Calculated properties

Compound, Space group, Method, Result
P₃Ru₅Sc₂, Cmc2₁, r²SCAN, volume of the conventional unit cell (40 atoms) 566.0 Å³; volume per atom 14.15 Å³
CeC, Fm-3m, PBEsol, unit cell volume 134.5 Å³; number of atoms in the cell 8
Ir₃Nb₂Ru, Cmmm, r²SCAN, unit cell volume (Z = 2) 181.7 Å³
CdNaO₂Rb, Pnma, r²SCAN, volume of the conventional unit cell 340.4 Å³; number of atoms in the cell 20; volume per atom 17.02 Å³
TaVMoO8, Cm, PBEsol, unit cell volume 291.5 Å³; number of formula units Z 2
Ge₃Si, R3m, PET-OMAD-S (machine-learned potential), cell volume V (hexagonal axes) 263.6 Å³; number of formula units Z 3
zinc-blende CdS, F-43m, PBEsol, unit cell volume 198.5 Å³; number of formula units Z 4; volume per atom 24.81 Å³
CP2OSe2, P212121, r2SCAN+D3(BJ), unit cell volume 559.3 Å³; number of formula units Z 4; volume per atom 23.31 Å³
B8 AlAs, -, r²SCAN, cell volume (4 atoms) 72.32 Å³
Ag₂GeS₃, Cmc2₁, SevenNet-l3i5 (machine-learned potential), cell volume (Z = 4) 553.5 Å³; volume per atom 23.06 Å³
Mg₂O₃Zn, P-3m1, PBEsol, cell volume (6 atoms) 56.79 Å³
As₂F₂OSr₂Ti₂, I4/mmm, r²SCAN, volume of the conventional unit cell 318.2 Å³; number of atoms in the cell 18
SnF4, I4/mmm, MACE-MPA-0+D3(BJ) (machine-learned potential), cell volume (Z = 2) 139.6 Å³
MnN₂, Fd-3m, r²SCAN, volume of the conventional unit cell (24 atoms) 467.0 Å³; volume per atom 19.46 Å³
Al₄CaIrSi₂, P4/mmm, r²SCAN, conventional cell volume (Z = 1) 143.6 Å³
Heusler InMgNi₂, Fm-3m, revTPSS, conventional cell volume 225.8 Å³; number of atoms in the cell 16
CoGePtSi, Pmc2₁, MACE-MPA-0 (machine-learned potential), cell volume (8 atoms) 113.4 Å³
Hf₃O₅, P2₁/m, r²SCAN, unit cell volume 787.8 Å³; number of atoms in the cell 64
BiCu₆In₂Sb, P-6m2, PBEsol, unit cell volume (10 atoms) 175.7 Å³
Mg₂O₆SnZr, P4/mmm, WC, cell volume (Z = 1) 132.8 Å³
Sc6CoZn5, Immm, PBEsol, unit cell volume (Z = 2) 416.9 Å³
MoN₂RuV₂, C2, r²SCAN, unit cell volume 132.3 Å³; number of atoms in the cell 12
scheelite-type AsO₄Y, -, r2SCANh, cell volume 277.9 Å³; number of formula units Z 4; volume per atom 11.58 Å³
Ni₂Si₂Th, I4/mmm, r²SCAN, volume of the conventional unit cell (Z = 2) 157.7 Å³